First-principles data

When VCrGa [No. 107] is calculated with r²SCAN (remark: may be wrong, to judge by measurements), the Curie temperature is 2110 K, the MFA critical temperature Tc is 3090 K, the Curie–Weiss temperature is -4760 K and the spin-wave bandwidth is 911 meV.
When BaSr2CrF8 [No. 2] is calculated with r2SCAN+U, the Curie temperature is 1.3 K, the MFA critical temperature Tc is 6.6 K, the Curie–Weiss temperature is 6.6 K, the spin-wave bandwidth is 1.7 meV, the Dsw is 0.58 meV Å² and the exchange constant A is 0.00 pJ/m.
When (NH4)2TiF5 [No. 62] is calculated with r2SCAN+U+rVV10, the Curie temperature is 0.18 K, the MFA critical temperature Tc is 0.48 K, the Curie–Weiss temperature is 0.48 K, the spin-wave bandwidth is 0.40 meV, the Dsw is 0.38 meV Å² and the exchange constant A is 0.00 pJ/m.
When C24H20Mn3N10O10 [No. 2] is calculated with r2SCAN+rVV10, the Curie temperature is 8.5 K, the MFA critical temperature Tc is 26 K, the Curie–Weiss temperature is -23 K, the spin-wave bandwidth is 3.7 meV, the Dsw is 13 meV Å² and the exchange constant A is 0.04 pJ/m.
We ran r²SCAN on BiMg2MnO6 [No. 146] and found that its Curie temperature is 283 K, its MFA critical temperature Tc is 342 K, its Curie–Weiss temperature is 342 K, its spin-wave bandwidth is 120 meV, its Dsw is 478 meV Å² and its exchange constant A is 3.5 pJ/m.
When Fr2K(CO3)2 [No. 12] is calculated with r²SCAN, the Curie temperature is 14 K.
When NaCrGeSe3 [No. 11] is calculated with r2SCAN+rVV10, the Curie temperature is 71 K, the MFA critical temperature Tc is 181 K, the Curie–Weiss temperature is 181 K and the spin-wave bandwidth is 49 meV.
We ran r²SCAN on BiCu3Ni4O12 [Im-3] and found that its Curie temperature is 428 K, its MFA critical temperature Tc is 635 K, its Curie–Weiss temperature is 635 K and its spin-wave bandwidth is 722 meV.
We ran r²SCAN on VNi9Ga2 [No. 123] and found that its Curie temperature is 51 K, its MFA critical temperature Tc is 71 K and its Curie–Weiss temperature is 55 K.
We ran r2SCAN+U on BaCrF4 [No. 140] and found that its Curie temperature is 0.71 K, its MFA critical temperature Tc is 1.2 K, its Curie–Weiss temperature is 1.2 K, its spin-wave bandwidth is 0.36 meV, its Dsw is 0.36 meV Å² and its exchange constant A is 0.01 pJ/m.
When CrV3(PO4)6 [No. 146] is calculated with r2SCAN+U, the Curie temperature is 7.9 K, the MFA critical temperature Tc is 10 K, the Curie–Weiss temperature is 10 K and the spin-wave bandwidth is 2.3 meV.
We ran r²SCAN on Rh2NbIn [Fm-3m] and found that its Curie temperature is 149 K, its MFA critical temperature Tc is 179 K, its Curie–Weiss temperature is 179 K and its spin-wave bandwidth is 387 meV.
We ran r²SCAN on Sr3Ta2MoO9 [No. 164] and found that its Curie temperature is 421 K, its MFA critical temperature Tc is 520 K, its Curie–Weiss temperature is 520 K and its spin-wave bandwidth is 203 meV.
When V2CrRh [No. 123] is calculated with r²SCAN, the Curie temperature is 1100 K, the MFA critical temperature Tc is 1720 K, the Curie–Weiss temperature is -2730 K and the spin-wave bandwidth is 806 meV.
When V5Cr4Ni [No. 123] is calculated with r²SCAN, the Curie temperature is 1140 K, the MFA critical temperature Tc is 1720 K, the Curie–Weiss temperature is -2370 K and the spin-wave bandwidth is 674 meV.
When Ca2MnRhO6 [No. 12] is calculated with r²SCAN, the Curie temperature is 158 K, the MFA critical temperature Tc is 181 K, the Curie–Weiss temperature is 181 K and the spin-wave bandwidth is 34 meV.